First-principles data

When Sc2VO5 (Pna21) is calculated with r²SCAN+U, the energy above the hull (EAH) is 32 meV per atom and the calculated density is 4.16 g/cm³. We ran r2SCAN on Sr4TiN4 (P-1) and found that its energy above the hull (EAH) is 0.0 meV per atom, its E_coh is 4.59 eV per atom and its calculated density is 4.56 g/cm³. We ran r²SCAN+rVV10 on C18H14N2O4Zn (C2/c) and found that its energy above the hull (EAH) is 190 meV per atom, its E_coh is 5.21 eV per atom and its calculated density is 1.59 g/cm³. When C26H22N4O2 (P-1) is calculated with r²SCAN+rVV10, the energy above the hull (EAH) is 203 meV per atom, the E_coh is 5.19 eV per atom and the calculated density is 1.41 g/cm³. We ran r²SCAN+rVV10 on CdCl2·2H2O (C2/m) and found that its energy above the hull (EAH) is 8 meV per atom, its E_coh is 3.29 eV per atom and its calculated density is 2.98 g/cm³. We ran r2SCAN on AgBiCr2O8 (I-4) and found that its energy above the hull (EAH) is 0.0 meV per atom, its E_coh is 4.44 eV per atom, its calculated density is 6.10 g/cm³ and its ΔHf (incl. SOC) is -1.489 eV per atom. We ran r2SCAN on LiNb5O8 (P21/c) and found that its energy above the hull (EAH) is 124 meV per atom, its E_coh is 6.50 eV per atom and its calculated density is 5.31 g/cm³. When C13H8ClCuN5O (P21/m) is calculated with r²SCAN+rVV10, the energy above the hull (EAH) is 219 meV per atom, the E_coh is 5.30 eV per atom and the calculated density is 1.99 g/cm³. We ran r2SCAN on K3NdSi2O7 (P63/mcm) (remark: 4f levels left out) and found that its energy above the hull (EAH) is 0.0 meV per atom and its calculated density is 3.33 g/cm³. When LiCuHfSeS2 (Cmcm) is calculated with r2SCAN, the energy above the hull (EAH) is 43 meV per atom, the E_coh is 4.66 eV per atom, the calculated density is 5.72 g/cm³ and the ΔHf (incl. SOC) is -1.284 eV per atom. We ran r²SCAN+U on LiCu2BP2O8(OH)2 (P212121) and found that its energy above the hull (EAH) is 0.0 meV per atom and its calculated density is 3.33 g/cm³. In the lab, LiCu2BP2O8(OH)2 (monoclinic) shows a density of 3.528 g/cm³ (single crystal, X-ray density). We ran r²SCAN+rVV10 on Na2(OH)F (P21/m) and found that its energy above the hull (EAH) is 50 meV per atom, its E_coh is 3.69 eV per atom and its calculated density is 2.51 g/cm³.